r2SCAN+rVV10 gives Ca₃Bi₂O [Pbam, orthorhombic] a magnetic moment of 0.00 μB/atom. r2SCAN gives CaEuV₂O₈ [I4̄m2, tetragonal] a magnetic moment of 0.42 μB/atom. r2SCAN predicts that WMnFeGa [F4̄3m, cubic] has a magnetic moment of 0.00 μB/atom. r2SCAN predicts that LiYbPb [P6̄m2, hexagonal] has a magnetic moment of 0.00 μB/atom.